{"compound": "olivine-type cadmium orthogermanate", "space_group": "Pnma, No. 62", "method": "r²SCAN+rVV10", "cell volume V (28 atoms) [Å³]": 381.1, "volume per atom [Å³]": 13.61}